Simulation summary

PET-OMat-S (machine-learned potential) gives MnCo5 (space group P4/mmm) a volume of the unit cell of 64.99 Å³, a number of formula units Z of 1 and a volume per atom of 10.83 Å³.